DFT results

* orthorhombic Mg₁₀Zn₅RuF₃₂ [Pmmm]: r²SCAN unit-cell volume 537.1 Å³, number of atoms in the cell 48
* InBr [Cmcm]: PBEsol unit-cell volume (8 atoms) 242.1 Å³
* hexagonal CaAgAs [P6̄2m]: LDA conventional cell volume (Z = 3) 178.9 Å³
* NpCuSe2 [P21/c]: PET-OMat-S (machine-learned potential) unit cell volume 348.8 Å³, number of atoms in the cell 16
* rhombohedral P₄Se₃ [R3̄m]: r2SCAN+D3(BJ) conventional cell volume (hexagonal axes) 830.8 Å³, number of formula units Z 6
* tetragonal Mg₂Sc₂Zn [I4/mmm]: PET-MAD-S 1.6 (machine-learned potential) (remark: doubtful: it relaxed to a cell whose proportions differ from the given one's by over 8%) unit-cell volume (Z = 2) 213.3 Å³
* orthorhombic CoVSi₂ [Pmmm]: PET-OMat-S (machine-learned potential) unit cell volume 47.30 Å³, number of formula units Z 1, volume per atom 11.83 Å³
* rhombohedral ordered CuGeS₀.₅Te₁.₅ [R3m]: N12 volume of the unit cell (hexagonal axes, 24 atoms) 492.3 Å³